Calculated properties

When a substitutional Mg impurity at the Mo site (Mg<sub>Mo</sub>) (site 1 of 2) in β′-MoO<sub>3</sub> (1 of 8 replaced) is calculated with r2SCAN+rVV10 (remark: doubtful: it includes the strain energy of another functional's geometry), the substitution energy E<sub>sub</sub> is 6.94 eV.
We ran r2SCAN+rVV10 on Fm-3m MnS(100) on Fm-3m SrO(100) and found that its W<sub>sep</sub> is 1.11 J m-2, its shortest film–substrate distance is 2.13 angstrom and its interfacial dipole shift is 3.03 eV.
We ran r2SCAN+rVV10 on MgAlPO (P2) and found that its calculated density is 2.65 g cm⁻³, its E<sub>hull</sub> (compound itself excluded from the hull) is 104 meV per atom and its cohesive energy (E<sub>coh</sub>) is 4.77 eV/atom.
We ran r²SCAN on K<sub>2</sub>HfGe<sub>2</sub>O<sub>7</sub> (C2/c) and found that its energy above the convex hull is 0.0 meV per atom, its cohesive energy (E<sub>coh</sub>) is 5.42 eV/atom, its calculated density is 4.96 g cm⁻³ and its SOC-corrected formation energy is -2.445 eV/atom.